Computed values

When CaO6RuSr2 in Fm-3m is calculated with r²SCAN, the mean field temperature is 239 K, the Curie Weiss temperature is 239 K and the magnon bandwidth is 113 meV.